Calculated properties

With a photodiode's simulation (drift-diffusion, with HSE06's gap and AMSET on r2SCAN's bands), we obtain for CaCd(CN2)2 (R-3m) (wavelength: 248, thickness: 2000, diameter: 50, bias: 3, gap: HSE06, bands: semilocal) a photodiode bandwidth of 1.29 GHz, a quantum efficiency at 248 nm of 91 %, a bandwidth-efficiency product of 1.18 GHz and a saturation current density of 244.8 A/cm².

With a photodiode's simulation (drift-diffusion, with HSE06's gap and AMSET on r2SCAN's bands), we obtain for KSbSe2 (P-1) (remark: for evenly absorbed light, since the calculation absorbs none) a photodiode bandwidth of 0.06 GHz and a saturation current density of 23.5 A/cm².